DFT results

r2SCAN+U shifted to the HSE06 gap predicts that trigonal CaMnTeO6 (space group P312, no. 149) has an E_onset (direct absorption, α = 1/μm) of 4.37 eV, a calculated offset of the absorption onset above the band gap of 0.14 eV, an E_onset (direct absorption, α = 10/μm) of 4.49 eV, a direct absorption coefficient at 589 nm of 0.00 per μm and an ideal PCE at 0.5 μm absorber thickness (direct transitions only) of 0.0 %.